{"compound": "cubic PuIn2", "space_group": "Fd-3m", "method": "DFT-PBEsol", "volume of the unit cell (24 atoms) [Å³]": 588.5}
{"compound": "hexagonal barium aluminum niobate (Ba2AlNbO6)", "space_group": "P63mc", "method": "DFT (r2SCAN)", "volume of the unit cell [Å³]": 520.8, "number of atoms in the cell": 40}